Simulation summary

| formula | functional | remark | conduction band discontinuity ΔE$_c$ (positive if higher in the second layer) [eV] |
|---|---|---|---|
| strontium zirconate/La$_{0.5}$Bi$_{0.5}$Sc$_{0.75}$Lu$_{0.25}$O$_3$ heterojunction on a (001) LaScO$_3$ substrate | a dielectric-dependent hybrid + spin-orbit coupling | this method failed a lab check: barrier for electrons | -0.870 |